{"formula": "Ta2Bi2CaO9", "sg": "I4/mmm", "case": "start: r²SCAN, carriers: holes", "xc": "G0W0 from r2SCAN, with spin-orbit coupling where it matters, averaged at 300 K, over all directions", "average hole effective mass (G0W0) [mₑ]": 3.13}
{"formula": "SrIn2AsP", "sg": "Pnma", "xc": "G0W0 from r2SCAN, with spin-orbit coupling where it matters, averaged at 300 K, over all directions", "average hole effective mass (G0W0) [mₑ]": 0.16}